Computed values

When ZnAl2Se4 (I-4) is calculated with r2SCAN, the modulus of rigidity (G) is 27.6 GPa, the E is 68.7 GPa, the Poisson's coefficient ν is 0.25, the volumetric mass density is 4.27 g/cm³, the bulk modulus is 44.8 GPa and the Ranganathan–Ostoja-Starzewski anisotropy index is 0.87. Experimentally, it has a density of 4.37 g/cm³ (chalcopyrite type) and a bulk modulus of 43.7 GPa (defect chalcopyrite, second-order Birch-Murnaghan fit, high-pressure X-ray diffraction).
We ran r2SCAN+SOC on K2Y4Sn2S11 (P4/ncc) and found that its energy separation of the spin-split valence bands is 0.00 meV, its valence-band linear Rashba/Dresselhaus spin-splitting coefficient is 0.00 eV Å, its energy separation of the spin-split conduction bands is 0.00 meV and its linear spin-splitting coefficient of the conduction band is 0.00 eV Å.
We ran r2SCAN on MgTiRh$_{4}$Zn$_{2}$ (P4/mmm) ([100]–[001] shear strain: +3.6%) and found that its DOS within ~0.2 eV of E$_{F}$ is 0.356 states/eV per atom, its E$_{strained}$ − E$_{unstrained}$ is 5.584 meV/atom and its shear component of the stress tensor is 3.561 GPa.
When electrons in the conduction band of parkerite-type Pd$_{3}$Bi$_{2}$Se$_{2}$ is calculated with r2SCAN+SOC (remark: The undoped crystal's own electrons and holes change the coefficient by 10 μV/K or more up to 10²¹ per cm³ at 300 K, up to 10²¹ at 600 K and up to 10²¹ at 900 K, and the second set's often at heavier doping and lower temperature too. Those values hang on the overlap, and on giving electrons and holes the same relaxation time. r2SCAN can close a real gap. HSE06 gives these bands no gap), the thermopower S with 1e+18 carriers/cm³ at 300 K is -6 μV/K, the thermopower S with 1e+19 carriers/cm³ at 300 K is -6 μV/K, the thermopower S with 1e+20 carriers/cm³ at 300 K is -6 μV/K and the thermopower S with 1e+21 carriers/cm³ at 300 K is -1 μV/K.